Calculated properties

Compound, Symmetry, System, Functional, Result
Cs3Bi, Fm-3m, -, HSE06 + SOC, carrier concentration n = p in the undoped material at 300 K 2.5e+14 per cm³; carrier concentration n = p in the undoped material at 600 K 1.4e+17 per cm³; carrier concentration n = p in the undoped material at 900 K 1.6e+18 per cm³
Ta3Ru2Pt, Cmmm, -, r²SCAN, theoretical band gap E_g 0.0 eV
LiHgPO4, P-421m, -, r²SCAN, in-plane (ab) hole effective mass 1.2 mₑ
Ag2Mn(BO3)2, R-3, at 300 K, r²SCAN+U, cubic force at classical thermal amplitudes (% of harmonic) 14; percentage contribution of four-phonon processes to the scattering of heat-carrying phonons 15; coherences' conductivity κ_C as a percentage of total lattice thermal conductivity 10